First-principles data

InGeTe in R-3m, temperature: 600 | scattering in proportion to the density of states in r2SCAN with spin-orbit coupling | S (undoped, T = 600 K, τ⁻¹ ∝ DOS) -90 μV K⁻¹